[r²SCAN] YbPb in P4/mmm: worst-axis ρ_0λ = 26.4 ×10⁻¹⁶ Ω m²
[r²SCAN] Pd4GaBi in Pmna: absorption cross section per unit volume of a small sphere in water from 400 to 700 nm = 18 μm²/μm³, absorption cross section per unit volume of a small sphere in water from 700 to 1350 nm = 4.8 μm²/μm³
[r²SCAN] MnNiPdAl in I-4m2: average atomic basin volume of manganese from Bader analysis = 11.0 Å3, average atomic basin volume of nickel from Bader analysis = 14.9 Å3, average atomic basin volume of palladium from Bader analysis = 20.3 Å3, average atomic basin volume of aluminum from Bader analysis = 7.2 Å3
[r²SCAN] MgIn2S4 in Fd-3m: CBM effective mass = 0.40 m0